r2SCAN run on Ru3Ba4O10(021) slab (Cmce), top layer Ru, then Ba, from the bulk band edges finished: surface ionization energy = 3.57 eV
r2SCAN run on MgAg2P2S6 (C2/c) finished: static dielectric constant = 8.6